{"formula": "BiLa3Rb4S8", "sg": "#166", "xc": "r2SCAN+rVV10", "effective mass of holes in the a–b plane [m0]": 1.3, "hole effective mass along [001] [m0]": 13}
{"formula": "BaMnF4", "sg": "I4/mcm", "xc": "r2SCAN+U", "effective mass of holes in the a–b plane [m0]": 22, "hole effective mass along [001] [m0]": 5.4}
{"formula": "RhLa2SrO6", "sg": "#14", "xc": "r²SCAN", "b-axis hole effective mass [m0]": 2.2, "m* of holes at 24° from the normal to (100) [m0]": 2.4, "effective mass of holes in a direction inclined at 4° to [10−1] [m0]": 4.4}
{"formula": "C4H9NO3", "sg": "#19", "xc": "r2SCAN+rVV10", "hole effective mass along [001] [m0]": 1.5, "mh* (∥ a) [m0]": 2.8, "b-axis hole effective mass [m0]": 38}
{"formula": "ordered BiOI0.25Cl0.75", "sg": "#99", "xc": "r2SCAN+rVV10", "effective mass of holes in the a–b plane [m0]": 0.50}
{"formula": "Bi2PdFeHf2", "sg": "#122", "xc": "r²SCAN", "effective mass of holes in the a–b plane [m0]": 1.3, "hole effective mass along [001] [m0]": 3.4}
{"formula": "Cr4Ga6Se15", "sg": "#8", "xc": "r²SCAN", "hole effective mass at 3° from the a axis [m0]": 0.93, "b-axis hole effective mass [m0]": 3.1, "hole effective mass mh* at 3° from the (001) normal [m0]": 8.6}
{"formula": "MoCs2I4Cl2", "sg": "#2", "xc": "r2SCAN+U+rVV10", "effective mass of holes in a direction inclined at 21° to [1−10] [m0]": 0.60, "effective mass of holes at 13° to the c-axis [m0]": 4.3, "effective mass of holes in a direction inclined at 24° to [11−1] [m0]": 10}
{"formula": "CrTl2S3", "sg": "#15", "xc": "r2SCAN+rVV10", "effective mass of holes at 25° to the c-axis [m0]": 0.37, "effective mass of holes in a direction inclined at 4° to [101] [m0]": 1.4, "b-axis hole effective mass [m0]": 1.6}
{"formula": "CdSr2O2Cl2", "sg": "#12", "xc": "r²SCAN", "hole effective mass at 6° from the a axis [m0]": 2.1, "b-axis hole effective mass [m0]": 8.1, "hole effective mass mh* at 6° from the (001) normal [m0]": 12}
{"formula": "BiNiO3", "sg": "P21/m", "xc": "r2SCAN+U", "m* of holes at 15° from the normal to (100) [m0]": 2.9, "effective mass of holes at 15° to the c-axis [m0]": 3.9, "b-axis hole effective mass [m0]": 5.1}
{"formula": "UHg2Cs2Te4", "sg": "#10", "xc": "r2SCAN+rVV10", "b-axis hole effective mass [m0]": 0.47, "effective mass of holes at 5° to the c-axis [m0]": 30}
{"formula": "Nd3BeCrS7", "sg": "P63", "xc": "r²SCAN", "effective mass of holes in the a–b plane [m0]": 1.4, "hole effective mass along [001] [m0]": 0.67}
{"formula": "SbOF3", "sg": "#136", "xc": "r2SCAN+rVV10", "hole effective mass along [001] [m0]": 4.3}
{"formula": "PtP2O6", "sg": "#53", "xc": "r²SCAN", "b-axis hole effective mass [m0]": 2.2, "hole effective mass along [001] [m0]": 4.4}
{"formula": "BeAg2GeSe4", "sg": "#82", "xc": "r²SCAN", "effective mass of holes in the a–b plane [m0]": 0.93, "hole effective mass along [001] [m0]": 0.49}